Simulation summary

We ran r2SCAN meta-GGA on CoLa4Ca2Ge5 in P2_1/m and found that its volume of the conventional unit cell (24 atoms) is 625.4 Å³.
When spinel CdCr2O4 in Fd-3m is calculated with r2SCAN meta-GGA, the volume of the conventional unit cell (56 atoms) is 638.4 Å³.
When V13Al3 in Amm2 is calculated with r2SCAN meta-GGA, the volume of the conventional unit cell (Z = 2) is 442.2 Å³ and the volume per atom is 13.82 Å³.
We ran DFT (PBEsol) on In6AuCuPd8 in I4/mmm and found that its volume of the conventional unit cell is 524.6 Å³ and its number of atoms in the cell is 32.